compound & space group & system & theory & result \\
\hline
WO2 & P4_2/mnm & - & r2SCAN+U & W 5d partial density of states at the Fermi level per eV per W atom 0.11; O 2p partial density of states at the Fermi level per eV per O atom 0.019 \\
Ir3La2Ge5 & Ibam & (110) surface, top layer La, then 2 Ge & r²SCAN & work function 3.30 eV \\
Cu2Pd6B & Fm-3m & - & r²SCAN & V/N 13.8 Å³ per atom \\
MoMgRa2O6 & Fm-3m & - & r²SCAN & energy above the hull (EAH) 0.0 meV/atom; E_coh 5.52 eV per atom; mass per unit volume 7.97 g/cm^3; formation energy with SOC -2.791 eV per atom \\